La2Cu3Ag (space group Fmmm)
functional: r²SCAN
R(450 nm): 45 %
R(550 nm): 54 %
R(633 nm): 75 %
R(650 nm): 77 %

rhombohedral LuInS2 (space group R3m, #160), lattice fixed to that of LuInSe2
functional: r2SCAN0
calculated lowest direct band-gap energy E_dir: 3.670 eV

hexagonal MgHfZr2N4 (space group P6_3/mmc, #194)
functional: r²SCAN
mass per unit volume: 7.88 g/cc
energy relative to competing phases: 51 meV/atom
cohesion energy: 6.59 eV atom⁻¹
density of states at the Fermi level: 0.11 per eV per atom

rhombohedral Ba3Ga(BO3)3 (space group R-3, #148)
functional: r²SCAN
highest phonon frequency ω_max: 1323 1/cm
highest Γ-point LO phonon wavenumber: 1309 1/cm
first moment of the normalized phonon density of states: 462 1/cm
Debye temp. (from avg. phonon frequency): 886 K
width of the largest phonon bandgap: 245 1/cm
zero-point vibrational energy (ZPVE): 85.9 meV/atom

AgMnCl5 (space group Cc)
functional: HSE06
maximum magnitude of the atomic-sphere moment μ(Mn): 3.69 μB
maximum magnitude of the atomic-sphere moment μ(Ag): 0.40 μB
maximum magnitude of the atomic-sphere moment μ(Cl): 0.17 μB

Ti(10-10)–1L SnS2 interface
functional: r2SCAN+rVV10
remark: the sheet didn't stay whole
rigid work of separation: 10.349 J/m2
height of the monolayer above the substrate surface: 0.809 Å
contact work function: 3.847 eV
VL shift on addition of the two-dimensional layer: 1.196 eV

hexagonal YTa7O19 (space group P-6c2, #188), temperature: 300
functional: Boltzmann equation in r2SCAN
mean relative phonon linewidth at 300 K (r2SCAN): 4.8 %
wave-like tunneling fraction of the lattice thermal conductivity at 300 K from the Boltzmann transport equation with r2SCAN: 32.70 %

monoclinic YCrW2O8 (space group P2/c, #13)
functional: r2SCAN+U shifted to the HSE06 gap
calculated blueshift of the absorption onset from the bandgap: 0.18 eV
direct optical absorption onset E_onset at 10 μm⁻¹: 1.36 eV
optical absorption coefficient for vertical transitions at a wavelength of 589 nm: 8.8 per μm
ideal PCE at 0.5 μm absorber thickness (direct transitions only): 22.9 %

monoclinic C6H6AgBF4N4 (space group Pc, #7)
functional: r2SCAN+rVV10 shifted to the HSE06 gap
long-wavelength refractive index: 1.69
electronic part of the relative permittivity (εel): 2.85
RI at 589 nm: 1.72
optical birefringence (λ → ∞): 0.306
birefringence (λ = 589 nm): 0.336
Abbe number Vd: 30

orthorhombic La2Mg4CoIr (space group Amm2, #38)
functional: r²SCAN
N(EF): 0.53 per eV per atom

orthorhombic Ca3Au4Ge4 (space group Immm, #71)
functional: r²SCAN
L* (CIELAB colour): 69
a* (CIELAB colour): 3
b* coordinate in CIELAB colour space: -2
C*: 4

orthorhombic ZnAs, Te_As, in the growth environment that most promotes this defect
functional: r2SCAN with HSE06 band edges
remark: further charges may be stable
formation energy with the Fermi level at midgap: 1.17 eV

RbK2PaS4 (space group P2/m)
functional: r2SCAN+rVV10
distance between the nearest protactinium and sulfur atoms: 2.54 Å
distance between the nearest potassium and sulfur atoms: 3.06 Å
distance between the nearest rubidium and sulfur atoms: 3.18 Å

monoclinic Be2Sn2AsP3 (space group C2, #5)
functional: r2SCAN with spin–orbit coupling
remark: The undoped crystal's own electrons and holes change the coefficient by 10 μV/K or more up to 10¹⁸ per cm³ at 900 K, and the second set's often at heavier doping and lower temperature too. Those values hang on the gap, and on giving electrons and holes the same relaxation time. r2SCAN usually makes a gap too narrow. HSE06 gives these bands a gap of 1.44 eV
thermoelectric power of the undoped crystal along its lowest-resistivity direction at 600 K: 48 μV/K
thermoelectric power of the undoped crystal along its lowest-resistivity direction at 900 K: 8 μV/K
thermopower S at 600 K (undoped, direction of second-highest electrical conductivity): -202 μV/K
thermopower S at 900 K (undoped, direction of second-highest electrical conductivity): -119 μV/K
thermopower S at 600 K (undoped, direction of third-highest electrical conductivity): 376 μV/K
thermopower S at 900 K (undoped, direction of third-highest electrical conductivity): 355 μV/K

orthorhombic In4Co (space group Ibam, #72)
functional: HSE12
electronic DOS in a window of about ±0.2 eV centered on the Fermi energy: 0.301 states/eV per atom

AlH4 (space group P-31m)
functional: r2SCAN+rVV10
electron DOS mass mde: 1.3 m₀
Nc at 300 K: 3.8e+19 cm^-3
energy of the next conduction band above the lowest one: 1.58 eV
hole mass: 3.3 m₀
m*_DOS,h: 14 m₀
effective DOS Nv (T = 300 K): 1.4e+21 cm^-3

rhombohedral Li4SrP2 (space group R-3m, #166)
functional: r²SCAN
shear modulus μ: 38.3 GPa
E: 89.1 GPa
Poisson ratio (ν): 0.16
mass per unit volume: 2.36 g/cc
bulk modulus B: 44.2 GPa
universal elastic anisotropy index: 0.26

monoclinic La3Ru3Zn (space group P2_1/m, #11), 99Ru Mössbauer spectrum
functional: r²SCAN
average isomer shift relative to Ru metal: 0.03 mm/s

Bi14PdBr16 (space group P-1)
functional: r2SCAN+rVV10 shifted to the HSE06 gap
calculated blueshift of the absorption onset from the bandgap: 0.12 eV
direct optical absorption onset E_onset at 10 μm⁻¹: 2.10 eV
optical absorption coefficient for vertical transitions at a wavelength of 589 nm: 10 per μm
ideal PCE at 0.5 μm absorber thickness (direct transitions only): 27.9 %

cubic PtGa (space group P2_13, #198)
functional: r²SCAN
elastic tensor component C11: 275 GPa
elastic tensor component C12: 150 GPa
elastic tensor component C44: 62.5 GPa

SrZn2 (space group P63/mmc)
functional: r²SCAN
worst-axis ρ0λ: 19.9 ×10⁻¹⁶ Ω m²

monoclinic Tl3Mn2I8 (space group C2/m, #12)
functional: r2SCAN+U+rVV10
N(EF): 0.31 per eV per atom

rock-salt SnTe (space group Fm-3m, #225), dilute solid solution of aluminum
functional: r2SCAN+rVV10
remark: it replaces Sn
E_sol at the solubility limit: 1.00 eV
solute relaxation volume: -15.5 Å³ per solute atom

orthorhombic K2Na3InO4 (space group Pnnm, #58)
functional: r²SCAN
Pugh ratio (K/G): 1.96
longitudinal sound velocity: 5.01 km/s
transverse wave speed cT: 2.76 km/s
vm: 3.08 km/s
Debye temperature (ΘD): 360 K
minimum lattice contribution to the thermal conductivity: 0.90 W/m-K

Mn3CoSb5 (space group P63/mmc)
functional: r2SCAN+rVV10
max. atomic moment: 4.06 μB
saturation magnetisation μ_0M_s: 0.03 T
absolute spin polarisation at the Fermi level: 1 %
energy of the lowest non-ferromagnetic order relative to the ferromagnetic state: -26 meV per magnetic atom

monoclinic C8H17N3O5 (space group P2_1, #4)
functional: r2SCAN+rVV10
number of 2p electrons per carbon atom in filled states: 2.6
centroid of the occupied C 2p PDOS (E_VBM = 0): -4.83 eV
number of 1s electrons per hydrogen atom in filled states: 0.6
centroid of the occupied H 1s PDOS (E_VBM = 0): -5.48 eV
number of 2p electrons per oxygen atom in filled states: 4.8
centroid of the occupied O 2p PDOS (E_VBM = 0): -2.69 eV

tetragonal Ca2NiCoN2 (space group P4_2/mnm, #136)
functional: r²SCAN
average volume per atom: 15 A^3/atom

Hf3CBi2 (space group Immm)
functional: r2SCAN+rVV10
EFG Vzz (C): -1.39 ×10²¹ V/m²
EFG asymmetry parameter η at the C site: 0.14
EFG Vzz (Bi): 43.4 ×10²¹ V/m²
EFG asymmetry parameter η at the Bi site: 0.29
Bi quadrupolar coupling magnitude: 443 MHz
highest Bi NQR frequency: 73.4 MHz

trigonal Pt3Rh2Se10 (space group P-3m1, #164)
functional: r2SCAN+rVV10
R(450 nm): 51 %
R(550 nm): 48 %
R(633 nm): 52 %
R(650 nm): 51 %

rutile NbO2
functional: r²SCAN
spectral extent of optical hyperbolicity: 1.36 eV
average interband contribution to Im(ε) in the 800–2500 nm range: 2.1

MnCr2SnO6 (space group R3)
functional: BEEF-vdW
highest spin magnetic moment among all atomic sites: 4.404 μB

Sc3O (space group P6322)
functional: r2SCAN+rVV10
electronic DOS in a window of about ±0.2 eV centered on the Fermi energy: 1.262 states/eV per atom